Computed values

LaY5S6 (space group C2/m, No. 12), (131) facet, terminated by LaY5S6 over LaY5S6 by DFT-r2SCAN -> E_vac − EF 2.23 eV
Cu2Te3 (space group Pmma, No. 51), (100) facet by DFT-r2SCAN -> E_vac − EF 4.69 eV
GeMoO4 (space group C2/m, No. 12), (001) facet by DFT-r2SCAN -> E_vac − EF 5.15 eV
LiIrB (space group Fddd, No. 70), (011) facet, terminated by Ir over B by DFT-r2SCAN -> E_vac − EF 4.48 eV
LiAl12 (space group I4/mmm, No. 139), (001) facet by DFT-r2SCAN -> E_vac − EF 4.14 eV
YCu2Si2 (space group I4/mmm), (101) surface by DFT-r2SCAN -> E_vac − EF 3.15 eV
MnCu3 (space group I4/mmm, No. 139), (101) facet, terminated by a half layer of Cu over Cu and Cu by DFT-r2SCAN -> E_vac − EF 4.34 eV
Y6CoCu5 (space group Immm, No. 71), (001) facet, 7.2 Å slab by HSE12 -> E_vac − EF 3.18 eV
Ba3PdCd3 (space group C2/m, No. 12), (10-1) facet by DFT-r2SCAN -> E_vac − EF 2.53 eV
La2AgCu (space group Pmn21), (010) surface, 15.0 Å film by DFT-r2SCAN -> E_vac − EF 2.39 eV
ScVGe (space group I4/mmm, No. 139), (001) facet by DFT-r2SCAN -> E_vac − EF 3.08 eV
Nb5In2 (space group C2/m), (100) surface, 9.9 Å film by DFT-HSE06 -> E_vac − EF 3.69 eV